{"formula": "WTa", "sg": "Cmme", "xc": "DFT (r2SCAN)", "N(E_F) [per eV per atom]": 0.68}
{"formula": "NiCo3", "sg": "Pmmn", "xc": "DFT (r2SCAN)", "saturation magnetization [T]": 1.65, "spin polarization P at the Fermi energy [%]": -51}
{"formula": "C8H10O8P2U", "sg": "P21/c", "case": "at 300 K", "xc": "r²SCAN+rVV10", "κ_L,a [W/mK]": 1.3, "LTC along the b-axis [W/mK]": 1.2, "κ_lat (c axis) [W/mK]": 1.0}
{"formula": "BaSe2O5 (barium diselenite)", "sg": "P2_1/c", "xc": "DFT (r2SCAN)", "hole–LO-phonon Fröhlich coupling α_h": 8.98, "⟨ħω_LO⟩ [meV]": 36}
{"formula": "SrS4", "sg": "P2/m", "xc": "MACE-MPA-0 (machine-learned potential)", "remark": "doubtful; without LO-TO splitting", "highest optical phonon frequency at Γ [cm-1]": 468}
{"formula": "HoNiSn2", "sg": "Pnma", "xc": "DFT (r2SCAN)", "number of electrons in occupied 5d states per Ho atom": 2.3, "band center ε_5d − E_F of occupied Ho states [eV]": -2.50, "number of electrons in occupied 3d states per Ni atom": 8.9, "band center ε_3d − E_F of occupied Ni states [eV]": -2.00, "number of electrons in occupied 5s states per Sn atom": 1.4, "band center ε_5s − E_F of occupied Sn states [eV]": -7.61}
{"formula": "BeNi3Ti2 (0001)", "sg": "P6_3/mmc", "xc": "DFT (r2SCAN)", "r2SCAN-calculated oxygen adsorption energy ΔE_O [eV]": -2.799}
{"formula": "PaOSBr", "sg": "R3m", "xc": "r²SCAN+rVV10", "electron effective mass m* [m_e]": 8.40}